Compound, Space group, Theory, Result
stannite Cu₂HgSiTe₄, -, DFT-PBEsol, unit cell volume (16 atoms) 439.1 Å³
CsNa2SbSe4, I-42m, mBEEF, unit cell volume (Z = 2) 561.4 Å³
Al₆CoCu₄Ir, No. 10, SevenNet-l3i5 (machine-learned potential), unit cell volume (Z = 1) 165.6 Å³
S₃SeSn₂, No. 12, MACE-MPA-0+D3(BJ) (machine-learned potential), unit cell volume 550.8 Å³; number of formula units Z 4
Na2Pb3Se5, C2/m, DFT-r2SCAN, unit cell volume 535.8 Å³; number of atoms in the cell 20
GePd₂Pt₂Si₃, No. 6, DFT-r2SCAN, unit cell volume 244.6 Å³; number of formula units Z 2
AsBaNa, No. 189, DFT-HSE06, unit cell volume 271.9 Å³; number of atoms in the cell 9; volume per atom 30.21 Å³
ordered GaP₀.₂₅As₀.₇₅, No. 115, DFT-PBEsol, unit cell volume (8 atoms) 176.0 Å³
HfPtCu4, F-43m, DFT-r2SCAN, unit cell volume (24 atoms) 317.8 Å³
CNbTi₈, No. 166, DFT-r2SCAN, "unit cell volume (hexagonal axes, Z = 3) 489.6 Å³"
MgNi2RhN, P4/mmm, DFT-r2SCAN, unit cell volume (5 atoms) 57.95 Å³; volume per atom 11.59 Å³
AgAl₈Ni₆Pt, No. 65, PET-OMat-S (machine-learned potential), unit cell volume 412.1 Å³; number of atoms in the cell 32
Ca₂GeS₃, No. 164, PET-MAD-S 1.6 (machine-learned potential), unit cell volume 134.8 Å³; number of formula units Z 1; volume per atom 22.47 Å³
I₂Li₂O₈, No. 1, DFT-PBEsol, unit cell volume (Z = 1) 182.9 Å³
HfSi₂, No. 139, DFT-PBEsol, unit cell volume (6 atoms) 94.15 Å³; volume per atom 15.69 Å³
Al₃Au₅CuZr₃, No. 44, HSEsol+SOC, unit cell volume (Z = 2) 407.9 Å³; volume per atom 17.00 Å³
ordered Mg₀.₅Zn₀.₅Se, No. 33, DFT-HSE06, unit cell volume 396.4 Å³; number of atoms in the cell 16
Al₄GaPSb₄, No. 160, r2SCAN+SOC, unit cell volume (hexagonal axes) 823.0 Å³; number of formula units Z 3
N₁₆Sc₇Ta₈, No. 166, DFT-r2SCAN, "unit cell volume (hexagonal axes, Z = 3) 994.2 Å³"
ordered AlP₀.₇₅As₀.₂₅, No. 8, DFT (LDA), unit cell volume (16 atoms) 330.1 Å³; volume per atom 20.63 Å³
Al₃Au₄GaZr₄, No. 215, r2SCAN+D3(BJ)-ATM, unit cell volume 246.2 Å³; number of formula units Z 1
Na2CaNpBr8, P2/m, r2SCAN+U, unit cell volume (Z = 1) 401.8 Å³; volume per atom 33.48 Å³
rutile-type H₂Mg, -, DFT-r2SCAN, unit cell volume 60.30 Å³; number of formula units Z 2
B₃Ga₄Sb₇, No. 160, DFT-r2SCAN, unit cell volume (hexagonal axes) 1013 Å³; number of atoms in the cell 42
Sc3Zn2Ga, P-3m1, DFT-r2SCAN, unit cell volume 111.1 Å³; number of atoms in the cell 6
NbMo2, P-3m1, DFT-PBEsol, unit cell volume 47.81 Å³; number of formula units Z 1
GdPdZn2Al, Imm2, MACE-MPA-0 (machine-learned potential), unit cell volume (10 atoms) 188.5 Å³
MoSe₄Ti, No. 10, rVV10, unit cell volume (6 atoms) 130.2 Å³
As₂FeU, No. 129, PET-OMat-S (machine-learned potential), unit cell volume (Z = 2) 139.9 Å³; volume per atom 17.48 Å³
HfFeZn2, R-3m, DFT-r2SCAN, "unit cell volume (hexagonal axes, Z = 45) 2750 Å³"
BiSbTh, No. 129, DFT-r2SCAN, unit cell volume 187.1 Å³; number of atoms in the cell 6; volume per atom 31.18 Å³
AlCuNiTi, No. 187, r2SCAN+SOC, unit cell volume (Z = 2) 107.6 Å³